Q: What does r2SCAN+U give for RbMn2PuI8 (space group P-3)?
A: The energy of formation is -1.17 eV/atom.